## BaGaF5 (P212121), Zn on Ga's site, in the growth that favours it most
r2SCAN with HSE06 band edges results
remark: further charges may be stable; Its formation energy is below zero at every Fermi level, so either the crystal takes up this defect in bulk, or a competing phase that would limit it isn't listed
formation energy (EF = Eg/2): -0.86 eV

## Ba3Sn2 (P4_32_12, tetragonal), Sn vacancy, at the chemical potential limit most favorable to the defect
r2SCAN with HSE06 band edges results
formation energy (EF = Eg/2): 1.38 eV

## ordered Mg0.75Zn0.25O (P4/mmm, tetragonal), substitutional Li impurity at the Zn site, at the chemical potential limit most favorable to the defect
r2SCAN with HSE06 band edges results
remark: further charges may be stable
formation energy (EF = Eg/2): -0.94 eV

## Li2PtH6 (Fm-3m), Zn on Li's site, in equilibrium with the phases into which the crystal would decompose
r2SCAN with HSE06 band edges results
formation energy (EF = Eg/2): 1.02 eV

## double perovskite strontium aluminum niobate, substitutional La impurity at the Sr site, at the chemical potential limit most favorable to the defect
r2SCAN with HSE06 band edges results
remark: further charges may be stable
formation energy (EF = Eg/2): -1.27 eV

## orthorhombic Sr2ScGaO5, Sr vacancy, at the chemical potential limit most favorable to the defect
r2SCAN with HSE06 band edges results
remark: further charges may be stable
formation energy (EF = Eg/2): 0.90 eV

## BiSiTe3 (P-31m, trigonal), substitutional Se impurity at the Te site, at the chemical potential limit most favorable to the defect
r2SCAN+rVV10 with HSE06 band edges results
formation energy (EF = Eg/2): 0.07 eV

## CuMg2InS4 (I-42m, tetragonal), Mg vacancy, at the chemical potential limit most favorable to the defect
r2SCAN with HSE06 band edges results
remark: further charges may be stable
formation energy (EF = Eg/2): 1.32 eV